First-principles data

* orthorhombic AuSn2 (space group Pnnm), +1.5% biaxial strain in the (010) plane: PBEsol minimum optical phonon frequency ω_min at the Γ point (imaginary modes negative) 44.14 cm⁻¹